When the point defect Mn(Rh) in YRhF6 in R-3 (1/4 substitution) is calculated with r2SCAN meta-GGA, the lattice constant a is 5.301 Å, the lattice constant c is 14.54 Å, the mean distance from the doped site to its 6 nearest neighbours is 1.928 Å and the change in volume per atom is 0.411 %.
We ran r2SCAN+D3(BJ) on Nb5Pd in Cmmm (biaxial ε∥ = +2%, (010) plane) and found that its volume is 17 Å³ per atom.
We ran r2SCAN+rVV10 on an YIr2(110) [Fd-3m]/AlSb(110) [F-43m] stack and found that its shortest distance across is 2.41 Å and its interface dipole is 0.18 eV.
When Zr4InAlC2 in P-6m2 is calculated with r2SCAN meta-GGA, the states at the Fermi level per eV per atom of its element (Zr 4d) is 0.43, the states at the Fermi level per eV per atom of its element (In 5s) is 0.032, the states at the Fermi level per eV per atom of its element (In 5p) is 0.12, the states at the Fermi level per eV per atom of its element (Al 3p) is 0.13 and the states at the Fermi level per eV per atom of its element (C 2p) is 0.032.
We ran r2SCAN meta-GGA on CaMgS2 in R-3m and found that its highest polar longitudinal frequency is 379 cm-1.
When Cs2PbBr2F2 in I4/mmm is calculated with r2SCAN shifted to the HSE06 gap with spin–orbit coupling, the refractive index at 589 nm (across c) is 1.80 and the refractive index at 589 nm (along c) is 2.03.
When KCu2VSe4 in Ama2 is calculated with r2SCAN+rVV10, the magnetic moment is 0.0 μB per atom.
We ran MS1 on TiNb2Si2 in P4/mbm and found that its density of states within about 0.4 eV of the Fermi level is 0.344 states/eV per atom.
When Mg3NiO4 in Cmmm is calculated with r2SCAN+U, the electron mass (along c) is 2.4 m_e and the electron mass (along a) is 3.5 m_e.
When CaSn2GeTe4 in P2/m is calculated with r2SCAN+rVV10, the gap slope with pressure is -71.7 meV/GPa, the calculated gap slope with log volume is 3.35 eV, the calculated least direct gap slope with log volume is 2.77 eV and the hydrostatic bulk modulus is 46.7 GPa.
We ran r2SCAN meta-GGA on CeMnGe in P4/nmm and found that its states at the Fermi level per eV per atom of its element (Ce 5d) is 0.31, its states at the Fermi level per eV per atom of its element (Ce 4f) is 0.27, its states at the Fermi level per eV per atom of its element (Mn 3d) is 0.23, its states at the Fermi level per eV per atom of its element (Ge 4s) is 0.004 and its states at the Fermi level per eV per atom of its element (Ge 4p) is 0.054.
We ran r2SCAN meta-GGA on Bi4CdO8 in P-1 and found that its volume is 17 Å³ per atom.
When Ca2AgRuO6 in R3 is calculated with r2SCAN meta-GGA, the electron density of states mass is 3.5 m_e, the effective density of conduction states at 300 K is 1.6e+20 per cm³, the distance to the next conduction band of its spin is 0.16 eV, the distance to the conduction bottom of the other spin is 0.79 eV, the hole mass is 3.5 m_e and the hole density of states mass is 6.9 m_e.
When amorphous Al0.71Nb0.29O1.79 is calculated with r2SCAN+rVV10 (remark: a learned potential made the glass; this method failed its lab check; its conductivities tend to be low), the Allen-Feldman thermal conductivity (600 K) is 1.37 W/(m K).
When KMgNiIO6 in P312 is calculated with r2SCAN meta-GGA, the electron mass (in the ab plane) is 0.67 m_e and the electron mass (along c) is 1.0 m_e.
When ScPt2Sn in Pmmn is calculated with r2SCAN meta-GGA, the resistivity times mean free path along worst axis is 24.3 ×10⁻¹⁶ Ω m².